Computed values

1. BaPd4Cd (Cmmm, no. 65): r2SCAN unit cell volume (Z = 2) 243.2 Å³
2. Ba2SrHfTi2O9 (Cmmm): MACE-MPA-0 (machine-learned potential) volume of the conventional unit cell 403.1 Å³, number of formula units Z 2, volume per atom 13.44 Å³
3. Cu4Fe3Ni (P-4m2): SevenNet-l3i5 (machine-learned potential) unit cell volume 92.88 Å³, number of atoms in the cell 8
4. Pb4Cd2Te5Se (C2/m, no. 12): HSE06 volume of the conventional unit cell 759.7 Å³, number of formula units Z 2, volume per atom 31.66 Å³